Simulation summary

Calculations on CaZrIr4 (F-43m) with r2SCAN meta-GGA yield an absorption of a small sphere in water (400 to 700 nm) of 8.9 μm²/μm³ and an absorption of a small sphere in water (700 to 1350 nm) of 2.9 μm²/μm³.
With r2SCAN meta-GGA, we obtain for Ho₂Mo₂C₃ (C2/m) a mean interband ε2 from 800 to 2500 nm of 27.
With HSE06 hybrid DFT, we obtain for Ta₃In (P4/mmm) ((100) biaxial strain, ε∥ = +2.4%, ε⊥ = 0) a lowest optical phonon at the zone centre (negative if imaginary) of 101.4 cm⁻¹.
With r2SCAN meta-GGA, we obtain for Sc₂Ni₃Ge₅ (Cmc2₁) a nearest neighbours (Ni–Ge) of 2.30 Å, a nearest neighbours (Sc–Ni) of 2.57 Å and a nearest neighbours (Sc–Ge) of 2.78 Å.
Calculations on MgPtSe2 (Immm) with r²SCAN+rVV10 yield a bulk over shear modulus of 1.46, a longitudinal sound speed of 3.15 km/s, a transverse sound speed of 1.88 km/s, a mean sound speed of 2.08 km/s, a Debye temperature of 219 K and a minimum lattice thermal conductivity of 0.48 W/(m K).
With HSEsol, we obtain for a scandium-on-tantalum substitution (Sc_Ta) in ordered Ta₀.₂Nb₀.₈ (I4/m) (substituted fraction x = 1/5) a density of states within about 0.4 eV of the Fermi level of 1.098 states/eV per atom.
With SG4, we obtain for W substituting for V in A15 V3Pt (Pm-3n) (1 in 24) a density of states within about 0.4 eV of the Fermi level of 1.227 states/eV per atom.
With r²SCAN+rVV10, we obtain for a rhombohedral indium monoselenide (0001)/monoclinic strontium metasilicate (11-1) junction a work of separation of 0.259 J/m², a shortest distance across of 2.23 Å and an interface dipole of 0.277 eV.
With r²SCAN with HSE06 band edges, we obtain for a thulium-on-strontium substitution (Tm_Sr) in alpha-strontium metasilicate (Wyck. 8f, x/a = 0.09, y/b = 0.24, z/c = 0.5) (remark: further charges may be stable) a unpaired electrons outside 4f shells (charge +1) of 0.00 and a unpaired electrons outside 4f shells (charge 0) of 1.
With HSE06 hybrid DFT, we obtain for Cs₃CuTeS₉ (Cmce) a calculated least direct gap of 2.36 eV, a calculated band gap with spin-orbit coupling of 2.34 eV and a calculated least direct gap with spin-orbit coupling of 2.34 eV.
With r2SCAN meta-GGA, we obtain for Cu₆InO₈ (Fm-3m) a lattice constant a of 9.151 Å, a density of 5.410 g/cm³ and a mean distance to the nearest neighbour of 1.929 Å.
With r2SCAN meta-GGA, we obtain for Ba3Sn2O7 (I4/mmm) a density of 6.81 g/cm³, an energy above competing phases of -1 meV/atom and a cohesive energy of 5.26 eV/atom.